First-principles data

## BaAl2O(BO3)2 (R32)
r²SCAN results
αa (300 K): -0.1 ppm/°C
thermal expansion coefficient along the b axis at room temperature: -0.1 ppm/°C
coefficient of thermal expansion (CTE) in the c direction at room temperature: -6.1 ppm/°C